r2SCAN meta-GGA run on ScZn₂ (space group P6̄2m, hexagonal) finished: interband ε2 (0.5 eV) = 76, interband ε2 (0.75 eV) = 29, interband ε2 (1 eV) = 30, interband ε2 (1.25 eV) = 30, interband ε2 (1.5 eV) = 26, interband ε2 (2 eV) = 23
r2SCAN meta-GGA run on SrCo₂Ge₂ (space group I4/mmm, tetragonal) finished: lowest optical phonon at the zone centre (negative if imaginary) = 139.8 cm⁻¹
HSE06+BSE run on C₂H₁₂In₂N₂ (space group P2₁/c, monoclinic) finished: binding energy of the lowest direct exciton = 0.985 eV, energy of the lowest bright exciton = 4.291 eV, refractive index at 589 nm with excitons = 1.875
r2SCAN+D3(BJ)-ATM run on C₁₀H₆N₄O₄ (space group Fmmm, orthorhombic), external pressure of 1.5 GPa finished: calculated smallest direct gap = 2.066 eV